Calculated properties

| crystal | symmetry | functional | ΔHf [eV/atom] |
|---|---|---|---|
| KBiS2 | R-3m | r2SCAN meta-GGA | -0.93 |